First-principles data

r²SCAN+rVV10 with HSE06 band edges predicts that Ga2O3(100) (C2/m) grown on MgSe(100) (Fm-3m) has a valence band offset of Ga2O3 with respect to MgSe of -2.62 eV and a conduction band offset of Ga2O3 with respect to MgSe of -0.986 eV.
r²SCAN+rVV10 with HSE06 band edges predicts that P42/nmc ZrO2(100) on P21/c Sr2B2O5(101) has a valence band offset of ZrO2 with respect to Sr2B2O5 of 0.484 eV and a conduction band offset of ZrO2 with respect to Sr2B2O5 of 0.00844 eV.
r²SCAN+rVV10 with HSE06 band edges gives Cu2ZnSiS4(010) (Pmn21) grown on Bi2Se3O10(110) (C2/c) a valence band offset of Cu2ZnSiS4 with respect to Bi2Se3O10 of 3.00 eV.
r²SCAN+rVV10 with HSE06 band edges gives P63/mmc K3As(10-10) on P63mc ZnO(11-20) a valence band offset of K3As with respect to ZnO of 2.35 eV and a conduction band offset of K3As with respect to ZnO of 0.557 eV.
r²SCAN+rVV10 with HSE06 band edges gives CdP2(100) (Pna21) grown on Cu3TaTe4(100) (P-43m) a valence band offset of CdP2 with respect to Cu3TaTe4 of 0.11 eV and a conduction band offset of CdP2 with respect to Cu3TaTe4 of 0.59 eV.
r²SCAN+rVV10 with HSE06 band edges predicts that ZrO2(11-1) (P21/c) grown on Li2PdO2(001) (Immm) has a valence band offset of ZrO2 with respect to Li2PdO2 of -1.29 eV and a conduction band offset of ZrO2 with respect to Li2PdO2 of 0.662 eV.
r²SCAN+rVV10 with HSE06 band edges gives AlInN2(110) (Pmc21) [wurtzite (10-10)] grown on Sr2NBr(0001) (R-3m) a valence band offset of AlInN2 with respect to Sr2NBr of 0.167 eV and a conduction band offset of AlInN2 with respect to Sr2NBr of -0.196 eV.
r²SCAN+rVV10 with HSE06 band edges gives AlAs(100) (F-43m) grown on In4Se3(010) (Pnnm) a valence band offset of AlAs with respect to In4Se3 of -1.44 eV and a conduction band offset of AlAs with respect to In4Se3 of -0.08 eV.
r²SCAN+rVV10 with HSE06 band edges predicts that GaP(110) (F-43m) grown on La2Hf2O7(110) (Fd-3m) has a valence band offset of GaP with respect to La2Hf2O7 of 2.62 eV and a conduction band offset of GaP with respect to La2Hf2O7 of -1.07 eV.
r²SCAN+rVV10 with HSE06 band edges predicts that SrMg2As2(0001) (P-3m1) grown on GaAs(110) (F-43m) has a valence band offset of SrMg2As2 with respect to GaAs of -0.565 eV and a conduction band offset of SrMg2As2 with respect to GaAs of -0.0123 eV.
r²SCAN+rVV10 with HSE06 band edges predicts that RuGa2(001) (Fddd) grown on Al2O3(0001) (R-3c) has a valence band offset of RuGa2 with respect to Al2O3 of 3.96 eV and a conduction band offset of RuGa2 with respect to Al2O3 of -3.64 eV.
r²SCAN+rVV10 with HSE06 band edges predicts that La2Si2O7(011) (P21/c) grown on SrTiO3(110) (Pm-3m) has a valence band offset of La2Si2O7 with respect to SrTiO3 of 0.157 eV and a conduction band offset of La2Si2O7 with respect to SrTiO3 of 3.77 eV.
r²SCAN+rVV10 with HSE06 band edges predicts that CdF2(110) (Fm-3m) grown on CaTiO3(100) (Pnma) has a valence band offset of CdF2 with respect to CaTiO3 of -2.43 eV and a conduction band offset of CdF2 with respect to CaTiO3 of -1.13 eV.
r²SCAN+rVV10 with HSE06 band edges gives SrZnF4(001) (I41/a) grown on ZnGeP2(100) (I-42d) a valence band offset of SrZnF4 with respect to ZnGeP2 of -6.48 eV and a conduction band offset of SrZnF4 with respect to ZnGeP2 of -0.69 eV.
r²SCAN+rVV10 with HSE06 band edges predicts that R-3m Ge4As2Te7(0001) on Pm-3m BaSnO3(100) has a valence band offset of Ge4As2Te7 with respect to BaSnO3 of 1.82 eV.
r²SCAN+rVV10 with HSE06 band edges gives C2/m Ca3V2O8(11-2) on I41/amd HfSiO4(101) a valence band offset of Ca3V2O8 with respect to HfSiO4 of 0.455 eV and a conduction band offset of Ca3V2O8 with respect to HfSiO4 of -1.83 eV.
r²SCAN+rVV10 with HSE06 band edges gives Cu3TaTe4(100) (P-43m) grown on BaSnO3(100) (Pm-3m) a valence band offset of Cu3TaTe4 with respect to BaSnO3 of 1.23 eV and a conduction band offset of Cu3TaTe4 with respect to BaSnO3 of 0.28 eV.
r²SCAN+rVV10 with HSE06 band edges predicts that SrTe(100) (Fm-3m) grown on Ga2AsP(100) (P-4m2) [zincblende (110)] has a valence band offset of SrTe with respect to Ga2AsP of -0.192 eV and a conduction band offset of SrTe with respect to Ga2AsP of 0.246 eV.
r²SCAN+rVV10 with HSE06 band edges gives HfZrO4(001) (P21) [ferroelectric hafnia (100)] grown on BaTe(100) (Fm-3m) a valence band offset of HfZrO4 with respect to BaTe of -3.08 eV and a conduction band offset of HfZrO4 with respect to BaTe of 0.592 eV.
r²SCAN+rVV10 with HSE06 band edges predicts that KYS2(10-11) (R-3m) grown on CuGaS2(110) (I-42d) has a valence band offset of KYS2 with respect to CuGaS2 of -0.468 eV and a conduction band offset of KYS2 with respect to CuGaS2 of 0.600 eV.